Computed values

| compound | space group | functional | mass enhancement by DMFT | electronic heat capacity coefficient γ by DMFT, per formula unit [mJ/(mol K²)] | instantaneous local moment by DMFT [μB] | lasting local moment by DMFT [μB] | paramagnet's gap by DMFT [eV] |
|---|---|---|---|---|---|---|---|
| PtTi3N2 | P63/mmc | r2SCAN+DMFT at 600 K, paramagnetic | 1.14 | 6.9 | 1.467 | 0.07 | 0.0 |